Calculated properties

AgP2VS6, magnesium substitutional on phosphorus in a sheet, 1/4 substitution; N12-SX (remark: not the ground state; doubtful); E_vac − E_VBM 6.28 eV
ordered Mg2.5Zn0.5N2 (No. 59); DFT (r2SCAN); E above hull 98 meV per atom; cohesive energy (E_coh) 3.62 eV atom⁻¹; density 3.32 g/cm3